r²SCAN predicts that rhombohedral Ag1 Au4 La1 Mg2 (R-3m, no. 166) has an Im ε_inter at ħω = 3 eV of 8.7 and an Im ε_inter at ħω = 5 eV of 4.0.
r2SCAN+D3(BJ) gives V5Sn (Cmmm) an atomic volume of 14 A^3/atom.
HSE06 gives hexagonal In1 Mn1 S7 Y3 (P63, no. 173) a calculated band-gap energy of 2.9 eV.
r2SCAN+rVV10 gives monoclinic As2 O4 Zn1 (P21/c, no. 14) (at 300 K) an a-axis phonon thermal conductivity κph of 4.5 W/m-K, a κL,b of 4.0 W/m-K and a lattice part of the thermal conductivity along c of 1.7 W/m-K.
r²SCAN predicts that monoclinic Ge1 Hf1 O5 Sr1 (C2/c, no. 15) (at 300 K) has a 3rd-order/2nd-order force ratio in percent for thermal displacements with classical statistics of 15, a four-phonon scattering as a percentage of all scattering of heat-carrying phonons of 18 and a coherences' conductivity κC as a percentage of total lattice thermal conductivity of 16.
r²SCAN predicts that monoclinic O1 Zr1 (C2/m, no. 12) has a Wulff-shape surface energy Σγ_hkl A_hkl/ΣA_hkl of 1.39 J/m², a fractional area of the dominant set of symmetry-equivalent faces on the Wulff polyhedron of 21 %, an equilibrium morphology flatness of 1.03, a Wulff shape elongation of 1.02, a sphericity Ψ of the equilibrium particle shape of 0.90 and a nanoparticle formation energy (size 5 nm) of -2.540 eV/atom.
r²SCAN predicts that tetragonal Al3 Pd1 Pt4 Y2 (P-4m2, no. 115) has a Fermi-level DOS including spin-orbit effects of 0.39 per eV per atom.
r²SCAN gives NiAuB (Cmcm) an atomic volume of 11 A^3/atom.
PBEsol gives trigonal Ag3 C6 Hg1 K1 N6 (P312, no. 149) (remark: doubtful: it relaxed to a cell whose proportions differ from the given one's by over 8%) an effective mass of electrons of 0.49 m_e.
PET-MAD-S 1.6 (machine-learned potential) predicts that Ga5P3As2 (R3m) (remark: without LO-TO splitting) has a highest-frequency Γ mode without LO–TO splitting of 374 1/cm.
r²SCAN predicts that tetragonal Cr1 Ga5 Y1 (P4/mmm, no. 123) has a shear modulus of elasticity of 49.1 GPa, an E of 121 GPa, a Poisson's coefficient ν of 0.23, a density of 6.33 g/cc, a bulk modulus of 75.4 GPa and a universal elastic anisotropy (AU) of 0.47.
r²SCAN gives monoclinic Ir1 Rh5 Se8 (P2, no. 3) a bulk modulus of 134 GPa.